Computed values

Compound & Space group & Theory & Drude plasma frequency [eV] & rms Fermi velocity ⟨v_F²⟩^(1/2) [×10⁵ m/s] & λ × ρ0 [×10⁻¹⁶ Ω m²] & ħω_p,min [eV] & ħω_p (max) [eV] & Best-axis ρλ [×10⁻¹⁶ Ω m²] \\
\hline
Pd5Al & P-62m & DFT-r2SCAN & 4.55 & 4.03 & 11.7 & 4.34 & 4.65 & 10.5 \\